* C2SiTa in P63mc: PET-OMat-S (machine-learned potential) unit cell volume (Z = 2) 99.17 Å³, volume per atom 12.40 Å³
* B2AsN in P-4m2: r²SCAN+rVV10 unit cell volume 37.99 Å³, number of formula units Z 1, volume per atom 9.497 Å³
* Fe2Al5 in P4/mmm: r2SCAN conventional cell volume 100.6 Å³, number of formula units Z 1, volume per atom 14.37 Å³
* CoF4Tl in C2/c: r²SCAN+U conventional cell volume 349.4 Å³, number of atoms in the cell 24, volume per atom 14.56 Å³
* Ag2HgSr in Cmcm: PET-OMAD-S (machine-learned potential) cell volume (Z = 4) 375.1 Å³, volume per atom 23.44 Å³
* Au5SiP in P4/mmm: r2SCAN cell volume V 124.4 Å³, number of formula units Z 1, volume per atom 17.77 Å³
* BaIr3Si7 in R-3c: r2SCAN unit cell volume (hexagonal axes) 1066 Å³, number of formula units Z 6
* Al2Ga2N5Sc in R3m: PET-OMAD-S (machine-learned potential) unit cell volume (hexagonal axes) 347.0 Å³, number of atoms in the cell 30
* AlNiW in Cmmm: r2SCAN cell volume (12 atoms) 162.1 Å³
* F6KSb in Fm-3m: LDA cell volume V (Z = 4) 702.7 Å³
* V3NbRu2 in P4/mmm: SG4 unit cell volume (6 atoms) 82.95 Å³, volume per atom 13.83 Å³
* IrNiSi in F-43m: r2SCAN unit cell volume (Z = 4) 161.2 Å³